Calculated properties

Task: estimate the r²SCAN+rVV10 result for tetragonal Sr3W2N6 (space group I4/mmm, No. 139).
Answer: total spin moment 0.00 μB/formula unit

Q: What does r2SCAN meta-GGA give for KLaMgSb2 (space group P3m1)?
A: The total spin moment is 0.00 μB/formula unit.

Task: estimate the HSE06 hybrid DFT result for Ca2Au2CoNiP4 (space group C222) (remark: another spin order may be lower).
Answer: total spin moment 1.76 μB/formula unit

Q: What does r2SCAN meta-GGA give for cubic ScFe3Rh4 (space group Im-3m, No. 229)?
A: The total spin moment is 13.14 μB/formula unit.